Simulation summary

Na2UI6 (R-3) by HSE06 -> calculated monolayer bandgap Eg 2.83 eV
BSeF (R3m) by r2SCAN+rVV10 -> calculated monolayer bandgap Eg 3.44 eV, calculated minimum direct band gap of the monolayer 4.35 eV
vanadium(V) oxyfluoride (P21/c) by r2SCAN+rVV10 -> calculated monolayer bandgap Eg 3.16 eV, calculated minimum direct band gap of the monolayer 3.29 eV
RuOF2 (Immm) by HSE06 -> calculated monolayer bandgap Eg 2.29 eV
CdIn2Br2Cl2 (C2/m) by HSE06 -> calculated monolayer bandgap Eg 3.65 eV
PaOTeI (R3m) by r2SCAN+rVV10 -> calculated monolayer bandgap Eg 0.50 eV, calculated Eg (monolayer, with SOC) 0.27 eV
RuLaCa2 (Cmcm) by r2SCAN+rVV10 -> calculated monolayer bandgap Eg 0.00 eV
ZrSeS (P21/m) by HSE06 -> calculated monolayer bandgap Eg 1.47 eV